Calculated properties

At the r2SCAN meta-GGA level, Ba2Cu4SnGe3 (P-4m2) shows a wavelength (dip in reflectance) of 470 nm and a reflectance (dip in reflectance) of 32 %.

According to r2SCAN meta-GGA, a self-trapped electron polaron in 2H-CuInO₂ (P6₃/mmc) (remark: no self-trapped carrier was found) has a trapping energy of 0.00 eV.

According to r2SCAN and r2SCAN+rVV10, MoSe₂ (P6̄m2) (remark: signs depend on the cell's orientation) has an electrons' part of the Pockels coefficient (r22) of 0.03 pm/V.

At the r2SCAN meta-GGA level, AgMg₈Pd₂ (Cm) shows a formation energy of -0.3 eV/atom.

At the r2SCAN meta-GGA level, GeLi₂S₄Zn (I4̄2m) (in the unit cell of Li₂ZnGeSe₄) shows a lowest optical phonon at the zone centre (negative if imaginary) of 106.5 cm⁻¹, a mean electronic relative permittivity of 4.478, a long-wavelength refractive index (mean over directions) of 2.116 and a birefringence (extraordinary less ordinary index) of -0.180.

According to DFT-LDA, Ge₂Si₂Sn (Cm) has a volume of 23 Å³/atom.

At the r2SCAN+rVV10 level, MoP(101̄1)/KBiS₂(101̄4) shows a shortest distance across of 2.40 Å.

At the DFT-LDA level, CaInMg (P4/nmm) (at 1 GPa) shows a density of states within about 0.2 eV of the Fermi level of 0.420 states/eV per atom.